* SnS2(0001) (P-3m1)/ZrO2(111) (Fm-3m) stack, lattice match 2: r2SCAN+rVV10 work of separation (WoS) 0.290 J/m², shortest interatomic distance across the interface 3.00 Å, interfacial dipole energy -0.00832 eV
* K3OI(100) (Pm-3m)/Ta3N5(110) (Cmcm) stack: r2SCAN+rVV10 work of separation (WoS) 2.05 J/m², shortest interatomic distance across the interface 1.94 Å, interfacial dipole energy -4.14 eV
* In(101) (I4/mmm)/BaMoO3(111) (Pm-3m) stack: r2SCAN+rVV10 work of separation (WoS) 1.96 J/m², shortest interatomic distance across the interface 2.85 Å, contact potential difference Φ(In) − Φ(BaMoO3) -0.0463 eV
* Al3Sc(111) on AlF3(11−20) (rhombohedral trifluoride structure): r2SCAN+rVV10 (remark: this method failed a lab check: a work of adhesion's change between two substrates) interfacial cleavage energy 0.38 J/m², work of adhesion (capped at twice the metal surface energy) 0.38 J/m², wetting angle 138 deg
* Ru(10-10) (P6_3/mmc)/CuFeO2(11-20) (R-3m) stack: r2SCAN+rVV10 (remark: this method failed a lab check: work of separation) work of separation (WoS) 2.52 J/m²
* AlInP2(001) (P-4m2) [zincblende (100)]/LaOCl(001) (P4/nmm) stack: r2SCAN+rVV10 work of separation (WoS) 0.587 J/m², shortest interatomic distance across the interface 2.83 Å, interfacial dipole energy -0.107 eV
* LiF(100) (Fm-3m)/ZrCoBi(100) (F-43m) stack: r2SCAN+rVV10 work of separation (WoS) 0.558 J/m², shortest interatomic distance across the interface 2.03 Å, interfacial dipole energy -0.964 eV
* NiWO4(120) (P2/c)/CrSBr(001) (Pmmn) stack: r2SCAN+rVV10 work of separation (WoS) 0.29 J/m², shortest interatomic distance across the interface 3.12 Å, interfacial dipole energy 0.53 eV
* FePd(100) (P4/mmm)/Bi2Se3(0001) (R-3m) stack: r2SCAN+rVV10 (remark: this method failed a lab check: work of separation) work of separation (WoS) 1.32 J/m²
* Bi2S3(100) (Pnma)/GaAs(110) (F-43m) stack: r2SCAN+rVV10 work of separation (WoS) 0.433 J/m², shortest interatomic distance across the interface 2.48 Å, interfacial dipole energy -0.614 eV
* K2Se(110) (Fm-3m)/Bi2O2Se(103) (I4/mmm) stack: r2SCAN+rVV10 work of separation (WoS) 0.61 J/m², shortest interatomic distance across the interface 2.59 Å, interfacial dipole energy -1.47 eV
* TiSb2(110) (I4/mcm)/Ti4O5(001) (I4/m) stack: r2SCAN+rVV10 work of separation (WoS) 1.28 J/m², shortest interatomic distance across the interface 2.65 Å, contact potential difference Φ(TiSb2) − Φ(Ti4O5) 2.55 eV
* LiPd(10-10) (P-6m2)/Cu2ZnSiTe4(001) (I-42m) stack: r2SCAN+rVV10 (remark: this method failed a lab check: work of separation) work of separation (WoS) 1.60 J/m²
* NbSe2(0001) (P6_3/mmc)/Cu(111) (Fm-3m) stack: r2SCAN+rVV10 work of separation (WoS) 1.51 J/m², shortest interatomic distance across the interface 2.36 Å, contact potential difference Φ(NbSe2) − Φ(Cu) 0.831 eV
* AgLaOS(001) (P4/nmm)/RbI(100) (Fm-3m) stack: r2SCAN+rVV10 work of separation (WoS) 0.44 J/m², shortest interatomic distance across the interface 2.82 Å, interfacial dipole energy 0.93 eV
* GaS(0001) (P6_3/mmc)/CsN3(112) (I4/mcm) stack: r2SCAN+rVV10 work of separation (WoS) 0.23 J/m², shortest interatomic distance across the interface 3.47 Å, interfacial dipole energy 0.35 eV
* Mo(110) (Im-3m)/ScPO4(110) (I4_1/amd) stack: r2SCAN+rVV10 (remark: this method failed a lab check: work of separation) work of separation (WoS) 1.34 J/m²
* Pd(100) (Fm-3m)/NdHg(100) (Pm-3m) stack, lattice match 3: r2SCAN+rVV10 work of separation (WoS) 4.45 J/m², shortest interatomic distance across the interface 2.86 Å, contact potential difference Φ(Pd) − Φ(NdHg) 1.99 eV
* ZnGeAs2(110) (I-42d)/MgMoO4(110) (C2/m) stack: r2SCAN+rVV10 work of separation (WoS) 0.281 J/m², shortest interatomic distance across the interface 2.02 Å, interfacial dipole energy 0.423 eV
* Fm-3m ZrC(100) on I4/mcm Cr5B3(001): r2SCAN+rVV10 work of separation (WoS) 4.16 J/m², shortest interatomic distance across the interface 2.09 Å, contact potential difference Φ(ZrC) − Φ(Cr5B3) -0.281 eV
* Ti3InN(111) (Pm-3m)/SrGeTeO6(0001) (P312) stack: r2SCAN+rVV10 (remark: this method failed a lab check: work of separation) work of separation (WoS) 0.41 J/m²
* W(110) on ZrO2(−111) (baddeleyite structure): r2SCAN+rVV10 (remark: this method failed a lab check: a work of adhesion's change between two substrates) interfacial cleavage energy 1.82 J/m², work of adhesion (capped at twice the metal surface energy) 1.82 J/m², wetting angle 122 deg
* PbSe(111) (Fm-3m)/ZnS(10-10) (P6_3mc) [4H polytype] stack: r2SCAN+rVV10 work of separation (WoS) 0.348 J/m², shortest interatomic distance across the interface 2.40 Å, interfacial dipole energy -1.01 eV
* KTaO3(100) (Pm-3m)/BaSrTi2O6(110) (I4mm) [perovskite (100)] stack: r2SCAN+rVV10 work of separation (WoS) 1.18 J/m², shortest interatomic distance across the interface 2.01 Å, interfacial dipole energy -2.66 eV